| Formula | Space group | Theory | net magnetization [Bohr magnetons per atom] |
|---|---|---|---|
| MoGe3P5 | #2 | r2SCAN+rVV10 | 0.00 |